DFT results

## RuPdGa₂ in Fm3̄m
DFT-r2SCAN results
volume-specific absorption cross-section σ_abs/V of a small sphere in H₂O (400–700 nm): 18 μm²/μm³
volume-specific absorption cross-section σ_abs/V of a small sphere in H₂O (700–1350 nm): 7.5 μm²/μm³